Computed values

NpCr2Si2C (P4/mmm) was studied in r2SCAN meta-GGA, where its lowest bulk plasmon energy equals 17.33 eV, its solar absorptance of an opaque sample equals 50 %, its T_lum (film thickness 10 nm) equals 24 % and its hyperbolic bandwidth equals 0.00 eV.